Task: estimate the r2SCAN result for ZnPdRu$_2$Sc$_4$ in R$\bar{3}$m.
Answer: mean interband ε2 from 800 to 2500 nm 43

Q: What does r2SCAN give for Ni$_2$HfSi$_2$ in I4/mmm?
A: The mean interband ε2 from 800 to 2500 nm is 19.

Q: What does r2SCAN+rVV10 give for Pd$_2$NbSe$_3$ in P2$_1$/m?
A: The mean interband ε2 from 800 to 2500 nm is 12.

Q: What does r2SCAN give for ScPrGe in I4/mmm?
A: The mean interband ε2 from 800 to 2500 nm is 16.

Q: What does r2SCAN give for Al$_4$CuBa$_2$Si$_3$ in P$\bar{4}$m2?
A: The mean interband ε2 from 800 to 2500 nm is 32.

Task: estimate the r2SCAN result for AlZnLa in Pnma.
Answer: mean interband ε2 from 800 to 2500 nm 39

Task: estimate the r2SCAN result for GaAgLa in Pmma.
Answer: mean interband ε2 from 800 to 2500 nm 27

Task: estimate the r2SCAN result for AgPd$_2$Se in Cmcm.
Answer: mean interband ε2 from 800 to 2500 nm 35

Task: estimate the r2SCAN result for Al$_5$Co in I4/mcm.
Answer: mean interband ε2 from 800 to 2500 nm 34

Task: estimate the r2SCAN result for Sn$_3$InRh$_2$Ca$_2$ in Cm.
Answer: mean interband ε2 from 800 to 2500 nm 27

Task: estimate the r2SCAN result for Co$_9$MnTa$_2$ in P4/mmm.
Answer: mean interband ε2 from 800 to 2500 nm 46

Task: estimate the r2SCAN result for Ag12ZnSn3 in P4/mmm.
Answer: mean interband ε2 from 800 to 2500 nm 38

Task: estimate the r2SCAN result for ZnSc$_2$C in P6$_3$/mmc.
Answer: mean interband ε2 from 800 to 2500 nm 31

Q: What does r2SCAN give for Mn2Rh in Cmcm?
A: The mean interband ε2 from 800 to 2500 nm is 30.

Task: estimate the r2SCAN result for AlGaIr$_2$Ni$_2$Ti$_2$ in P$\bar{4}$m2.
Answer: mean interband ε2 from 800 to 2500 nm 29

Task: estimate the r2SCAN result for Sn$_3$MgSc$_2$ in C2/c.
Answer: mean interband ε2 from 800 to 2500 nm 42